Computed values

At the r2SCAN+rVV10 with HSE06 band edges level, lead titanate (210) (P4mm) grown on silicon(100) (Fd3̄m), lattice match 2 shows a VBO (PbTiO₃ relative to Si) of -1.72 eV and a CBO (PbTiO₃ relative to Si) of 0.0251 eV.
According to r²SCAN, Zr₂Pt₂AlBi (#122) (remark: signs depend on the cell's orientation) has a piezoelectric matrix element d14 (strain-charge form) of -1.0 pC/N and a piezoelectric matrix element d36 (strain-charge form) of 0.4 pC/N.
At the r²SCAN level, marcasite-type copper diselenide shows a λ at the reflectance dip of 660 nm and a reflectance at the local minimum of the reflection spectrum of 27 %.
According to r²SCAN, a (102̄) slab of SrZnV₂O₇ (#14) (terminated by O over O and O) has a filled surface-state level above E_v of 0.11 eV and a mean of the two principal surface stresses (tension positive) of 1.0 N/m.
According to r²SCAN, Ta₂BeP (#11) has an abs. cross section per particle volume (small sphere in water, 400–700 nm) of 14 μm²/μm³ and an abs. cross section per particle volume (small sphere in water, 700–1350 nm) of 5.6 μm²/μm³.
According to r²SCAN, MgCr₂Pt₉ (#123) has an average net Bader charge per Mg atom of 1.66 e, an average net Bader charge per Cr atom of 1.19 e and an average net Bader charge per Pt atom of -0.45 e.
According to r²SCAN, ScPtZn₃ (#221) has an average net Bader charge per Sc atom of 1.57 e, an average net Bader charge per Pt atom of -1.50 e and an average net Bader charge per Zn atom of -0.02 e.
At the r²SCAN level, Cr₅B₄ (#191) shows a density ρ of 6.45 g cm⁻³, a ΔE vs. competing phases of 70 meV atom⁻¹, a cohesive energy E_c of 5.00 eV per atom and a DOS(E_F) of 0.40 per eV per atom.
According to B3LYP, α-magnesium hydride (#136) has an E_f of -0.33 eV per atom. In experiments on it, the formation enthalpy is -75.3 kJ/mol (298.15 K).
At the r²SCAN level, Li2CuO2 (Immm) shows a 44 component of the elastic stiffness tensor in Voigt notation of 21.3 GPa, a 55 component of the elastic stiffness tensor in Voigt notation of 72.7 GPa and a 66 component of the elastic stiffness tensor in Voigt notation of 39.0 GPa.
According to r2SCAN + SOC, holes in La₃Zn₂Sb₃O₁₄ (#166) has a highest power factor normalised by the relaxation time at 300 K of 14 ×10¹⁰ W/(m K² s), a highest power factor normalised by the relaxation time at 600 K of 24 ×10¹⁰ W/(m K² s) and a highest power factor normalised by the relaxation time at 900 K of 26 ×10¹⁰ W/(m K² s).
According to r2SCAN+U, SrCaNi(PO4)2 (P-1) has a magnetic moment per atom of 0.00 μB/atom.
At the r2SCAN+rVV10 level, aluminum(100) (Fm3̄m) deposited on ruthenium dioxide (110) (P4₂/mnm) shows a work of separation of 3.33 J m-2, a shortest distance across the interface of 1.76 angstrom and a contact potential V_c of -1.14 eV.
According to r²SCAN, Sc₂Zn₃Ga₄ (#64) has an ω_p of 4.03 eV, an rms band velocity at the Fermi level of 5.52 ×10⁵ m/s, an electrical resistivity times electron MFP of 17.9 ×10⁻¹⁶ Ω m², a ħω_p,min of 3.52 eV, a largest intraband plasma frequency of 4.34 eV and a ρ_0λ along the best axis of 15.6 ×10⁻¹⁶ Ω m².
According to r2SCAN+rVV10, K₂UTe₂Se (#12) has a ⟨V_Bader⟩(K) of 22.1 Å³, a ⟨V_Bader⟩(U) of 22.7 Å³, a ⟨V_Bader⟩(Te) of 50.4 Å³ and a ⟨V_Bader⟩(Se) of 40.9 Å³.
At the r²SCAN level, Rb₂NiCl₅ (#107) shows a G_VRH of 7.43 GPa, an E_VRH of 19.13 GPa, a stiffness matrix element C11 of 23.20 GPa, a stiffness matrix element C12 of 9.26 GPa, a stiffness matrix element C13 of 12.01 GPa and a stiffness matrix element C33 of 21.73 GPa.
According to r²SCAN, GdAl₃C₃ (#194) has a resistivity–mean free path product along the worst axis of 307 ×10⁻¹⁶ Ω m² and a spin polarization of the current of 100 %.
At the PBEsol level, Ta₃Ag₂ (#139) shows a near-Fermi-level density of states (DOS, window half-width ≈ 0.2 eV) of 0.590 states/eV per atom.
At the r2SCAN+rVV10 level, zinc-blende indium bismuthide shows an E_f of -0.04 eV per atom.
According to r2SCAN+rVV10, AgMnP₂Se₆ (#5) has an Ag 4d projected DOS at the Fermi level (states/eV per Ag atom) of 0.23, a Mn 3d projected DOS at the Fermi level (states/eV per Mn atom) of 0.61, a P 3p projected DOS at the Fermi level (states/eV per P atom) of 0.022 and a Se 4p projected DOS at the Fermi level (states/eV per Se atom) of 0.48.
At the HSE06 level, a (001) slab of Ga₂SnSe₄ (#66) (terminated by half a plane of Sn over Se, from the bulk band edges) shows a surface ionization energy of 5.45 eV.
At the r²SCAN level, ScRuH₃ (#36) shows a shortest Ru–H distance of 1.67 angstrom and a shortest Sc–H distance of 2.11 angstrom.
At the r2SCAN+rVV10 level, Cu(001) on Ti-ended Ti2AlN(0001) (211 MAX structure) shows a work of separation of 4.54 J m-2, a work of adhesion (capped at twice the metal surface energy) of 4.04 J m-2, a wetting angle of 0 ° and an interface distance d_int of 2.12 angstrom.
According to r²SCAN, WRuPd (#63) has an average net Bader charge per W atom of 0.81 e, an average net Bader charge per Ru atom of -0.45 e and an average net Bader charge per Pd atom of -0.36 e.